Compound & Symmetry & Functional & Result \\
\hline
tetragonal intermetallic CaTa$_2$Rh$_3$ & No. 123 & r2SCAN & magnitude of e²qQ/h at the Ta site 629 MHz; highest Ta NQR frequency 135 MHz \\
triclinic chromium vanadium molybdenum oxide (CrVMoO$_7$) & No. 2 & r²SCAN+U & magnitude of e²qQ/h at the V site 2.70 MHz; highest V NQR frequency 0.545 MHz; molybdenum electric field gradient (V$_{zz}$) -4.25 ×10²¹ V/m²; Mo quadrupolar asymmetry parameter η$_Q$ 0.45; magnitude of e²qQ/h at the Mo site 2.26 MHz; highest Mo NQR frequency 0.655 MHz \\
tetragonal strontium lanthanum indium oxide (Sr$_2$LaInO) & No. 123 & r²SCAN+rVV10 & magnitude of e²qQ/h at the La site 35.0 MHz; highest La NQR frequency 7.51 MHz; indium electric field gradient (V$_{zz}$) -0.52 ×10²¹ V/m²; In quadrupolar asymmetry parameter η$_Q$ 0.00; magnitude of e²qQ/h at the In site 9.70 MHz; highest In NQR frequency 1.62 MHz \\
CoNi2Zn & Cmmm & r2SCAN & magnitude of e²qQ/h at the Ni site 6.26 MHz; highest Ni NQR frequency 3.14 MHz; zinc electric field gradient (V$_{zz}$) 1.90 ×10²¹ V/m²; Zn quadrupolar asymmetry parameter η$_Q$ 0.49; magnitude of e²qQ/h at the Zn site 5.61 MHz; highest Zn NQR frequency 1.61 MHz \\